LaYSb2 (R-3m) by r2SCAN+rVV10 -> field gradient Vzz (La) 0.72 ×10²¹ V/m², field gradient's asymmetry (La) 0.00, quadrupole coupling size (La) 3.59 MHz, highest NQR line (La) 0.770 MHz, field gradient Vzz (Y) -0.28 ×10²¹ V/m², field gradient's asymmetry (Y) 0.00
In8La3Ni3 (C2/m) by DFT (r2SCAN) -> volume 22.9 Å³ per atom
F15TiZr3 (C2/c) by r2SCAN+U -> electron density of states mass 5.4 m_e, effective density of conduction states at 300 K 3.2e+20 per cm³, distance to the next conduction band of its spin 0.00 eV, distance to the conduction bottom of the other spin 0.22 eV, hole mass 30 m_e, hole density of states mass 15 m_e
Hf0.5Zr0.5SiO4 (I41/amd), substitutionally disordered alloy by hybrid DFT (HSE06) -> calculated band gap with spin-orbit coupling 6.64 eV, calculated least direct gap 6.94 eV, calculated gap bowing 0.96 eV